Computed values

When monazite-type CaSeO4 in P21/c is calculated with the RPA on two polymorphs, the random phase approximation correction to the energy above the starting structure is 0.0 meV atom⁻¹, the E_RPA − E_RPA(start) is 0.0 meV atom⁻¹ and the lowering of the energy above the initial structure by the random-phase approximation (RPA) is 0.0 meV atom⁻¹.